Computed values

Task: estimate the PET-MAD-S 1.6 (machine-learned potential) result for Bi3SbSeTe5 in No. 8.
Answer: cell volume 692.5 Å³ and number of formula units Z 2

Task: estimate the r²SCAN+rVV10 result for LiNaGeBr4 in No. 74.
Answer: volume of the conventional unit cell (28 atoms) 767.2 Å³

Q: What does r²SCAN+D4 give for BiAsI2Br4 in No. 2?
A: The cell volume (Z = 2) is 586.7 Å³.

Q: What does PBE+D3 give for hcp Co?
A: The conventional cell volume (2 atoms) is 21.08 Å³.

Q: What does MACE-MPA-0 (machine-learned potential) give for Ba3Sr2CaO6 (barium strontium calcium oxide) in No. 5?
A: The unit cell volume (Z = 2) is 460.1 Å³.

Q: What does Tersoff (force field) give for ST12 Ge?
A: The unit cell volume (12 atoms) is 261.4 Å³.

Task: estimate the r²SCAN+rVV10 result for LuOCl in No. 166.
Answer: unit cell volume (hexagonal axes, Z = 6) 325.3 Å³ and volume per atom 18.07 Å³

Q: What does r²SCAN+U give for MnGa3O6 (manganese gallium oxide) in No. 12?
A: The volume of the conventional unit cell is 206.8 Å³ and the number of atoms in the cell is 20.

Q: What does r²SCAN give for body-centered cubic Ba?
A: The cell volume V is 130.6 Å³, the number of atoms in the cell is 2 and the volume per atom is 65.29 Å³.

Q: What does PET-OMat-S+D3(BJ) (machine-learned potential) give for AgHSe in Aem2?
A: The conventional cell volume is 235.7 Å³, the number of atoms in the cell is 12 and the volume per atom is 19.64 Å³.

Q: What does PBEsol give for TlInB2O6 in R-3?
A: The volume of the unit cell (hexagonal axes, Z = 3) is 328.6 Å³ and the volume per atom is 10.95 Å³.

Q: What does MACE-MPA-0 (machine-learned potential) give for intermetallic MgScTi4Co6 in No. 139?
A: The unit cell volume (24 atoms) is 327.5 Å³ and the volume per atom is 13.65 Å³.

Task: estimate the PBEsol result for intermetallic Ti3WAl4 in No. 5.
Answer: unit cell volume 248.8 Å³ and number of formula units Z 2

Task: estimate the HSE06 result for Ba2RuBO6 in Fm-3m (remark: not the ground state).
Answer: unit cell volume 448.1 Å³ and number of formula units Z 4

Task: estimate the EAM (force field) result for intermetallic WMo in No. 47.
Answer: volume of the unit cell 127.0 Å³ and number of formula units Z 4

Task: estimate the PBEsol result for HfO2 in Pbca.
Answer: cell volume (24 atoms) 274.6 Å³ and volume per atom 11.44 Å³

Q: What does PET-OMat-S (machine-learned potential) give for Ti2VSi3C6 in No. 156?
A: The unit cell volume (12 atoms) is 139.7 Å³.

Task: estimate the r²SCAN result for YNiO3 in Pnma.
Answer: volume of the conventional unit cell 210.2 Å³ and number of formula units Z 4

Q: What does PBE give for AgInF4 in I-4m2?
A: The conventional cell volume (Z = 2) is 229.4 Å³ and the volume per atom is 19.12 Å³.

Task: estimate the MACE-MPA-0 (machine-learned potential) result for ordered Mg0.25Zn0.75Ni in No. 123.
Answer: unit cell volume (8 atoms) 100.2 Å³ and volume per atom 12.53 Å³

Q: What does r²SCAN give for ZnHg5Se5Te in No. 143?
A: The volume of the unit cell is 351.8 Å³, the number of formula units Z is 1 and the volume per atom is 29.32 Å³.

Task: estimate the r²SCAN result for Ra2PdO3 (radium palladium oxide) in No. 71.
Answer: cell volume V (12 atoms) 226.4 Å³ and volume per atom 18.87 Å³

Q: What does SCAN give for RbCuS (rubidium copper sulfide) in No. 194?
A: The unit cell volume (6 atoms) is 138.8 Å³.

Task: estimate the MS2 result for HgSnS (mercury tin sulfide) in No. 156.
Answer: unit cell volume (Z = 1) 75.11 Å³

Q: What does PBEsol give for K2AgVSe4 (potassium silver vanadium selenide) in No. 70?
A: The unit-cell volume is 1773 Å³ and the number of atoms in the cell is 64.

Task: estimate the r²SCAN result for NaScSe2 in Fd-3m.
Answer: cell volume V 1453 Å³ and number of atoms in the cell 64

Q: What does PBEsol give for B2 CoAl in Pm-3m?
A: The unit cell volume is 22.48 Å³, the number of formula units Z is 1 and the volume per atom is 11.24 Å³.

Task: estimate the rVV10 result for GeBi2Te4 in No. 166.
Answer: volume of the conventional unit cell (hexagonal axes, Z = 3) 712.2 Å³ and volume per atom 33.91 Å³

Q: What does HSE06+D3 give for RbAgCdTe2 in Pnma?
A: The unit cell volume is 626.2 Å³ and the number of atoms in the cell is 20.

Q: What does r²SCAN give for Hf2Ti2C3 (hafnium titanium carbide) in No. 12?
A: The volume of the unit cell is 182.3 Å³, the number of atoms in the cell is 14 and the volume per atom is 13.02 Å³.

Task: estimate the r²SCAN+D3(BJ) result for Sn3S2Se4 in No. 12.
Answer: cell volume (Z = 2) 455.7 Å³

Q: What does SevenNet-0+D3(BJ) (machine-learned potential) give for LaLuO3 (lanthanum lutetium oxide) in No. 156?
A: The volume of the unit cell (Z = 1) is 72.05 Å³.